At the HSE06 hybrid DFT level, the Cu_Ta defect in non-crystalline TaO (atomic ratio Ta:O = 28.6:71.4) (remark: this method missed its lab check; a learned potential made the glass; often inside a band) shows a standard deviation over sites of the vertical level above valence band (charge -3 to -4) of 0.35 eV. At the HSE06 hybrid DFT level, the Ti_Mg defect in non-crystalline AlMgO (atomic ratio Al:Mg:O = 28.6:14.3:57.1) (remark: this method missed its lab check; a learned potential made the glass) shows a standard deviation over sites of the vertical level above valence band (charge +2 to +1) of 0.42 eV, a standard deviation over sites of the vertical level above valence band (charge +1 to +2) of 0.29 eV and a standard deviation over sites of the vertical level above valence band (charge 0 to +1) of 0.33 eV. At the HSE06 hybrid DFT level, the Hf_La defect in non-crystalline LaSiO (atomic ratio La:Si:O = 18.2:18.2:63.6) (remark: this method missed its lab check; a learned potential made the glass) shows a standard deviation over sites of the vertical level above valence band (charge 0 to +1) of 0.86 eV and a standard deviation over sites of the vertical level above valence band (charge -1 to 0) of 0.26 eV. At the HSE06 hybrid DFT level, the Y_La defect in non-crystalline LaHfO (atomic ratio La:Hf:O = 18.2:18.2:63.6) (remark: this method missed its lab check; a learned potential made the glass; only 2 of 6 sites gave a value) shows a standard deviation over sites of the vertical level above valence band (charge -1 to 0) of 0.16 eV. At the HSE06 hybrid DFT level, the N_O defect in non-crystalline AlHfO (atomic ratio Al:Hf:O = 25:12.5:62.5) (remark: this method missed its lab check; a learned potential made the glass; often inside a band) shows a standard deviation over sites of the vertical level above valence band (charge 0 to +1) of 0.10 eV. At the HSE06 hybrid DFT level, the Cl_i defect in non-crystalline NbO (atomic ratio Nb:O = 28.6:71.4) (remark: this method missed its lab check; a learned potential made the glass; often inside a band) shows a standard deviation over sites of the vertical level above valence band (charge 0 to +1) of 0.23 eV. At the HSE06 hybrid DFT level, the W_La defect in non-crystalline LaO (atomic ratio La:O = 40:60) (remark: this method missed its lab check; a learned potential made the glass) shows a standard deviation over sites of the vertical level above valence band (charge +3 to +2) of 0.22 eV, a standard deviation over sites of the vertical level above valence band (charge +2 to +3) of 0.36 eV, a standard deviation over sites of the vertical level above valence band (charge +2 to +1) of 0.08 eV, a standard deviation over sites of the vertical level above valence band (charge +1 to +2) of 0.35 eV, a standard deviation over sites of the vertical level above valence band (charge 0 to +1) of 0.27 eV and a standard deviation over sites of the vertical level above valence band (charge -1 to 0) of 0.28 eV. At the HSE06 hybrid DFT level, the Ce_Zr defect in non-crystalline ZrAlO (atomic ratio Zr:Al:O = 18.2:18.2:63.6) (remark: this method missed its lab check; a learned potential made the glass) shows a standard deviation over sites of the vertical level above valence band (charge 0 to -1) of 0.14 eV and a standard deviation over sites of the vertical level above valence band (charge -1 to 0) of 0.38 eV. According to HSE06 hybrid DFT, the S_Zr defect in non-crystalline ZrO (atomic ratio Zr:O = 33.3:66.7) (remark: this method missed its lab check; a learned potential made the glass; often inside a band) has a standard deviation over sites of the vertical level above valence band (charge +1 to +2) of 0.23 eV. At the HSE06 hybrid DFT level, the In_Ga defect in non-crystalline GaO (atomic ratio Ga:O = 40:60) (remark: this method missed its lab check; a learned potential made the glass; only 3 of 6 sites gave a value) shows a standard deviation over sites of the vertical level above valence band (charge +1 to 0) of 0.17 eV and a standard deviation over sites of the vertical level above valence band (charge -1 to 0) of 0.40 eV. According to HSE06 hybrid DFT, the Ag_i defect in non-crystalline AlO (atomic ratio Al:O = 40:60) (remark: this method missed its lab check; a learned potential made the glass; only 3 of 6 sites gave a value) has a standard deviation over sites of the vertical level above valence band (charge +3 to +2) of 0.17 eV.